Computed values

r2SCAN gives the rubidium sodium vanadium oxide Rb$_{2}$NaVO$_{4}$ (Cmc2$_{1}$) a unit cell volume (Z = 4) of 604.2 Å³.